Simulation summary

Crystal  Symmetry  Case  Functional  Mean electron mass [electron masses]
BaBi<sub>2</sub>O<sub>4</sub>  R-3m  isolated sheet, 2 layers thick  r²SCAN+rVV10  1.47
K<sub>4</sub>Au<sub>4</sub>SeS<sub>3</sub>  Pm  -  r²SCAN  0.46